DFT results

HISS+SOC gives MoCuZn (P4mm) a conventional cell volume of 81.74 Å³, a number of atoms in the cell of 6 and a volume per atom of 13.62 Å³.
DFT-r2SCAN predicts that W2Nb2V3CrC6 (Pm) has a conventional cell volume (Z = 1) of 148.9 Å³ and a volume per atom of 10.63 Å³.
DFT (LDA) gives KAgSnCl6 (P312) a cell volume V (Z = 1) of 242.7 Å³.
DFT-PBEsol predicts that HfGe₃Si₂N₈ (Pm) has a volume of the conventional unit cell of 173.4 Å³ and a number of atoms in the cell of 14.
DFT-PBE gives Cs₂AgTaS₄ (Fddd) a cell volume (64 atoms) of 2213 Å³ and a volume per atom of 34.58 Å³.
rev-vdW-DF2 gives WSSe (R3m) a unit cell volume (hexagonal axes) of 173.4 Å³ and a number of atoms in the cell of 9.
DFT-PBE gives Nd₄Te₃S₄ (C2/m) a unit cell volume of 680.7 Å³ and a number of atoms in the cell of 22.
DFT (LDA) predicts that PbCdSn₂SeS₃ (Cm) has a unit cell volume (Z = 2) of 377.1 Å³ and a volume per atom of 23.57 Å³.
OFR2 predicts that Pd₇Ge (Fm3̄m) has a unit cell volume of 466.3 Å³ and a number of atoms in the cell of 32.
DFT-PBE predicts that Al2PAs (Pmn21) has a unit cell volume of 177.7 Å³ and a number of formula units Z of 2.
r2SCAN+U+rVV10 gives GeW2O7 (P-1) a volume of the conventional unit cell of 497.6 Å³ and a number of formula units Z of 4.
PET-OMat-S (machine-learned potential) gives CV₂ (P3̄m1) a conventional cell volume (3 atoms) of 32.71 Å³.
DFT-PBEsol predicts that VMo₅Sn₂ (P4̄m2) has a cell volume (Z = 1) of 127.8 Å³.
PBE+U predicts that Na₂CaCrF₇ (Ima2) has a volume of the conventional unit cell (Z = 4) of 672.8 Å³.
PBE+D3(BJ) predicts that GaTaSe₄ (P2/m) has a unit cell volume (Z = 1) of 134.5 Å³.
PBE+D3 gives cubic lanthanum oxide a unit cell volume of 1458 Å³ and a number of formula units Z of 16.